{"compound": "orthorhombic YNiSi", "space_group": "Pnma", "method": "r2SCAN meta-GGA", "superconducting transition temperature for μ* = 0.10 [K]": 1.4, "superconducting transition temperature for μ* = 0.16 [K]": 0.32}
{"compound": "half-Heusler NiZnSb", "method": "r2SCAN meta-GGA", "superconducting transition temperature for μ* = 0.10 [K]": 0.11, "superconducting transition temperature for μ* = 0.16 [K]": 0.00}
{"compound": "tetragonal HfTe4", "space_group": "P4/mcc", "method": "PBEsol with spin–orbit coupling", "superconducting transition temperature for μ* = 0.10 [K]": 0.00, "superconducting transition temperature for μ* = 0.16 [K]": 0.00}
{"compound": "cubic Ta3Sn", "space_group": "Pm-3n", "method": "PBEsol with spin–orbit coupling", "superconducting transition temperature for μ* = 0.10 [K]": 23, "superconducting transition temperature for μ* = 0.16 [K]": 18}
{"compound": "tetragonal KCu4S3", "space_group": "P4/mmm", "method": "r2SCAN meta-GGA", "superconducting transition temperature for μ* = 0.10 [K]": 0.00, "superconducting transition temperature for μ* = 0.16 [K]": 0.00}
{"compound": "orthorhombic SrSi6", "space_group": "Cmcm", "method": "r2SCAN meta-GGA", "superconducting transition temperature for μ* = 0.10 [K]": 1.8, "superconducting transition temperature for μ* = 0.16 [K]": 0.47}
{"compound": "tetragonal ThGeSe", "space_group": "I4/mmm", "method": "PBEsol with spin–orbit coupling", "superconducting transition temperature for μ* = 0.10 [K]": 1.0, "superconducting transition temperature for μ* = 0.16 [K]": 0.26}